Calculated properties

Within r²SCAN, La3Ni4Ga4 (I-43m) is found to have a unit cell volume of 416.7 Å³, a number of atoms in the cell of 22 and a volume per atom of 18.94 Å³.
Within r2SCAN+rVV10, arsenic (As) (Cmce) is found to have a conventional cell volume of 188.3 Å³, a number of atoms in the cell of 8 and a volume per atom of 23.54 Å³.
Pt₃PdSi₄ (Cm) was studied in r²SCAN, where its unit cell volume equals 479.7 Å³ and its number of atoms in the cell equals 32.
Within HSE, aluminium carbide (Al₄C₃) (P6₃mc) is found to have a volume of the unit cell (14 atoms) of 159.9 Å³.
KCl3 (R-3m) was studied in PET-OMAD-S (machine-learned potential), where its unit cell volume (hexagonal axes) equals 456.9 Å³ and its number of atoms in the cell equals 12.
WHfN₂ (C2/m) was studied in GGA-PBEsol, where its cell volume V equals 258.0 Å³, its number of formula units Z equals 6 and its volume per atom equals 10.75 Å³.
Ti₄Zr₂GeAs₂ (Amm2) was studied in GGA-PBEsol, where its unit cell volume equals 310.0 Å³ and its number of formula units Z equals 2.
Pt₃Nb (Pm-3m) was studied in r2SCAN+SOC, where its unit-cell volume (4 atoms) equals 62.64 Å³.
Within r²SCAN, AlFe₂S₄ (R3m) is found to have a unit cell volume (hexagonal axes, Z = 6) of 747.2 Å³.
HgAg₂SiTe₄ (P-42m) was studied in r2SCAN+rVV10, where its volume of the unit cell equals 248.6 Å³ and its number of atoms in the cell equals 8.
Sr₄As₂BrI (R-3m) was studied in HISS, where its volume of the conventional unit cell (hexagonal axes) equals 831.1 Å³, its number of formula units Z equals 3 and its volume per atom equals 34.63 Å³.
Zr₂HfSr₃O₉ (P4/mmm) was studied in CHGNet 0.3.0 (machine-learned potential), where its cell volume (15 atoms) equals 219.1 Å³ and its volume per atom equals 14.61 Å³.